Calculated properties

At the DFT-r2SCAN level, Ni5GaSi [No. 123] shows a real part of the dielectric constant at a wavelength of 633 nm of -12 and an imaginary permittivity ε″ at 633 nm of 18.
According to DFT-r2SCAN, CaNi5 [Imma] has a real part of the dielectric constant at a wavelength of 633 nm of -8.3 and an imaginary permittivity ε″ at 633 nm of 20.
At the DFT-r2SCAN level, Eu5V3O7S6 [No. 59] shows a real part of the dielectric constant at a wavelength of 633 nm of 7.4 and an imaginary permittivity ε″ at 633 nm of 3.5.
According to DFT-r2SCAN, La3Pt4As4 [No. 71] has a real part of the dielectric constant at a wavelength of 633 nm of 3.5 and an imaginary permittivity ε″ at 633 nm of 14.
According to DFT-r2SCAN, PtAu [R-3m] has a real part of the dielectric constant at a wavelength of 633 nm of -11 and an imaginary permittivity ε″ at 633 nm of 21.
According to DFT-r2SCAN, Y5RuRh2 [No. 55] has a real part of the dielectric constant at a wavelength of 633 nm of 4.0 and an imaginary permittivity ε″ at 633 nm of 22.
At the r²SCAN+rVV10 level, AgAuTe2 [No. 12] shows a real part of the dielectric constant at a wavelength of 633 nm of -4.9 and an imaginary permittivity ε″ at 633 nm of 13.
According to DFT-r2SCAN, Hf2As [No. 62] has a real part of the dielectric constant at a wavelength of 633 nm of 3.7 and an imaginary permittivity ε″ at 633 nm of 21.
At the DFT-r2SCAN level, HfCu [No. 129] shows a real part of the dielectric constant at a wavelength of 633 nm of 8.2 and an imaginary permittivity ε″ at 633 nm of 24.
According to DFT-r2SCAN, Nb14WGe [No. 65] has a real part of the dielectric constant at a wavelength of 633 nm of -5.9 and an imaginary permittivity ε″ at 633 nm of 24.
According to DFT-r2SCAN, NpFe4Al8 [No. 139] has a real part of the dielectric constant at a wavelength of 633 nm of 2.5 and an imaginary permittivity ε″ at 633 nm of 24.
At the DFT-r2SCAN level, La3Rh2Ge4 [C2/m] shows a real part of the dielectric constant at a wavelength of 633 nm of 0.52 and an imaginary permittivity ε″ at 633 nm of 17.
At the DFT-r2SCAN level, Ag4SeF [P21/m] shows a real part of the dielectric constant at a wavelength of 633 nm of 5.7 and an imaginary permittivity ε″ at 633 nm of 8.1.
According to DFT-r2SCAN, Ca2Pd3AgSn4 [No. 115] has a real part of the dielectric constant at a wavelength of 633 nm of -12 and an imaginary permittivity ε″ at 633 nm of 8.9.
At the DFT-r2SCAN level, Ca3Pd5Zn2 [P4/mbm] shows a real part of the dielectric constant at a wavelength of 633 nm of -5.1 and an imaginary permittivity ε″ at 633 nm of 13.
At the DFT-r2SCAN level, BaNiHfS3 [No. 63] shows a real part of the dielectric constant at a wavelength of 633 nm of 12 and an imaginary permittivity ε″ at 633 nm of 11.
According to DFT-r2SCAN, Y6Ni2Te [No. 71] has a real part of the dielectric constant at a wavelength of 633 nm of -0.46 and an imaginary permittivity ε″ at 633 nm of 14.
At the DFT-r2SCAN level, HfNi3Ga2 [P63/mmc] shows a real part of the dielectric constant at a wavelength of 633 nm of 2.8 and an imaginary permittivity ε″ at 633 nm of 19.
At the DFT-r2SCAN level, La3ZrAl8 [R3m] shows a real part of the dielectric constant at a wavelength of 633 nm of 0.89 and an imaginary permittivity ε″ at 633 nm of 28.
According to r²SCAN+rVV10, La8GeSe4S3 [No. 166] has a real part of the dielectric constant at a wavelength of 633 nm of 0.69 and an imaginary permittivity ε″ at 633 nm of 4.3.
According to DFT-r2SCAN, Sr2Ni2Ga3 [No. 12] has a real part of the dielectric constant at a wavelength of 633 nm of 0.64 and an imaginary permittivity ε″ at 633 nm of 15.
According to DFT-r2SCAN, La2Rh5C3 [No. 127] has a real part of the dielectric constant at a wavelength of 633 nm of 0.68 and an imaginary permittivity ε″ at 633 nm of 20.
According to DFT-r2SCAN, La2RhIr3Si4 [No. 115] has a real part of the dielectric constant at a wavelength of 633 nm of -0.55 and an imaginary permittivity ε″ at 633 nm of 15.
At the DFT-r2SCAN level, CaPd [No. 62] shows a real part of the dielectric constant at a wavelength of 633 nm of -5.1 and an imaginary permittivity ε″ at 633 nm of 11.
At the r²SCAN+rVV10 level, Ba3BiAs [Cmmm] shows a real part of the dielectric constant at a wavelength of 633 nm of 10 and an imaginary permittivity ε″ at 633 nm of 5.7.
According to DFT-r2SCAN, Rh2Ga3 [I4/mmm] has a real part of the dielectric constant at a wavelength of 633 nm of 3.1 and an imaginary permittivity ε″ at 633 nm of 13.
According to DFT-r2SCAN, L12 Cu3Ag has a real part of the dielectric constant at a wavelength of 633 nm of -10 and an imaginary permittivity ε″ at 633 nm of 5.8.
According to DFT-r2SCAN, HfRhPdGa [No. 119] has a real part of the dielectric constant at a wavelength of 633 nm of 11 and an imaginary permittivity ε″ at 633 nm of 22.
At the r²SCAN+rVV10 level, Cu2ScTe3 [No. 11] shows a real part of the dielectric constant at a wavelength of 633 nm of 8.6 and an imaginary permittivity ε″ at 633 nm of 3.2.
At the DFT-r2SCAN level, TiPd2 [No. 139] shows a real part of the dielectric constant at a wavelength of 633 nm of 15 and an imaginary permittivity ε″ at 633 nm of 21.
At the DFT-r2SCAN level, Ce3Tl [No. 221] shows a real part of the dielectric constant at a wavelength of 633 nm of -8.1 and an imaginary permittivity ε″ at 633 nm of 26.
At the DFT-r2SCAN level, Mg2RhAg [P4/mmm] shows a real part of the dielectric constant at a wavelength of 633 nm of -6.6 and an imaginary permittivity ε″ at 633 nm of 13.